Calculated properties

Compound & Symmetry & Theory & Electron effective mass [electron masses] \\
\hline
NaIrCl$_{6}$ & C2/c & r2SCAN+rVV10 & 4.60 \\